hexagonal V$_3$MnS$_8$ (#186) was studied in DFT (r2SCAN), where its energy above the convex hull equals 70 meV atom⁻¹, its cohesive energy E$_c$ equals 4.32 eV/atom, its DOS at E$_F$ equals 0.12 per eV per atom, its band-structure Sommerfeld coefficient γ$_{band}$ equals 3.4 mJ/(mol K²) and its ρ$_{calc}$ equals 3.53 g/cm^3.
orthorhombic Au$_2$AgGeS$_4$ (#23) was studied in r2SCAN+rVV10, where its energy above the convex hull equals 99 meV atom⁻¹, its cohesive energy E$_c$ equals 3.52 eV/atom, its DOS at E$_F$ equals 0.68 per eV per atom, its band-structure Sommerfeld coefficient γ$_{band}$ equals 12.88 mJ/(mol K²), its ρ$_{calc}$ equals 6.81 g/cm^3 and its ΔE$_f$ with SOC equals -0.118 eV/atom.
tetragonal ZnRuHf$_2$ (#123) was studied in DFT (r2SCAN), where its energy above the convex hull equals 64 meV atom⁻¹, its cohesive energy E$_c$ equals 5.61 eV/atom, its DOS at E$_F$ equals 0.28 per eV per atom, its band-structure Sommerfeld coefficient γ$_{band}$ equals 2.64 mJ/(mol K²), its ρ$_{calc}$ equals 12.53 g/cm^3 and its ΔE$_f$ with SOC equals -0.497 eV/atom.
Within r2SCAN+rVV10, cubic TiCu$_3$Te$_4$ (#215) is found to have an energy above the convex hull of 10 meV atom⁻¹, a cohesive energy E$_c$ of 3.79 eV/atom, a DOS at E$_F$ of 0.86 per eV per atom, a band-structure Sommerfeld coefficient γ$_{band}$ of 16.16 mJ/(mol K²), a ρ$_{calc}$ of 6.18 g/cm^3 and a ΔE$_f$ with SOC of -0.367 eV/atom.
Within DFT (r2SCAN), orthorhombic GaZn$_2$Mg$_6$ (#71) is found to have an energy above the convex hull of 38 meV atom⁻¹, a cohesive energy E$_c$ of 1.86 eV/atom, a DOS at E$_F$ of 0.33 per eV per atom, a band-structure Sommerfeld coefficient γ$_{band}$ of 7.02 mJ/(mol K²) and a ρ$_{calc}$ of 3.22 g/cm^3.
Within DFT (r2SCAN), tetragonal Ga$_{12}$NiY$_2$ (#125) is found to have an energy above the convex hull of 0.0 meV atom⁻¹, a cohesive energy E$_c$ of 3.53 eV/atom, a DOS at E$_F$ of 0.23 per eV per atom, a band-structure Sommerfeld coefficient γ$_{band}$ of 8.2 mJ/(mol K²) and a ρ$_{calc}$ of 6.63 g/cm^3.
orthorhombic MnSn$_2$ (manganese distannide) (#70) was studied in DFT (r2SCAN), where its energy above the convex hull equals 56 meV atom⁻¹, its cohesive energy E$_c$ equals 3.23 eV/atom, its DOS at E$_F$ equals 0.47 per eV per atom, its band-structure Sommerfeld coefficient γ$_{band}$ equals 3.36 mJ/(mol K²), its ρ$_{calc}$ equals 7.75 g/cm^3 and its ΔE$_f$ with SOC equals 0.025 eV/atom. Measurements on MnSn2 (tetragonal, I4/mcm) find a formation enthalpy of -27.4 kJ/mol (298 K).
Within DFT (r2SCAN), tetragonal In$_5$RhYb (#123) is found to have an energy above the convex hull of 0.0 meV atom⁻¹, a cohesive energy E$_c$ of 3.30 eV/atom, a DOS at E$_F$ of 0.37 per eV per atom, a band-structure Sommerfeld coefficient γ$_{band}$ of 6.16 mJ/(mol K²), a ρ$_{calc}$ of 8.87 g/cm^3 and a ΔE$_f$ with SOC of -0.521 eV/atom.
tetragonal Ir$_4$HfSc$_3$ (#139) was studied in DFT (r2SCAN), where its energy above the convex hull equals 12 meV atom⁻¹, its cohesive energy E$_c$ equals 6.96 eV/atom, its DOS at E$_F$ equals 0.50 per eV per atom, its band-structure Sommerfeld coefficient γ$_{band}$ equals 9.52 mJ/(mol K²), its ρ$_{calc}$ equals 13.33 g/cm^3 and its ΔE$_f$ with SOC equals -1.077 eV/atom.
Within DFT (r2SCAN), TiPd6Al5 (Immm) is found to have an energy above the convex hull of 44 meV atom⁻¹, a cohesive energy E$_c$ of 4.77 eV/atom, a DOS at E$_F$ of 0.46 per eV per atom, a band-structure Sommerfeld coefficient γ$_{band}$ of 12.8 mJ/(mol K²) and a ρ$_{calc}$ of 7.85 g/cm^3.
Within DFT (r2SCAN), tetragonal Rh$_4$LaBa$_2$Sb$_3$ (#115) is found to have an energy above the convex hull of 54 meV atom⁻¹, a cohesive energy E$_c$ of 4.59 eV/atom, a DOS at E$_F$ of 0.56 per eV per atom, a band-structure Sommerfeld coefficient γ$_{band}$ of 13.1 mJ/(mol K²), a ρ$_{calc}$ of 8.19 g/cm^3 and a ΔE$_f$ with SOC of -0.844 eV/atom.
Within DFT (r2SCAN), monoclinic Zn$_{11}$RhCa (#12) is found to have an energy above the convex hull of 35 meV atom⁻¹, a cohesive energy E$_c$ of 2.06 eV/atom, a DOS at E$_F$ of 0.39 per eV per atom, a band-structure Sommerfeld coefficient γ$_{band}$ of 12.1 mJ/(mol K²) and a ρ$_{calc}$ of 7.17 g/cm^3.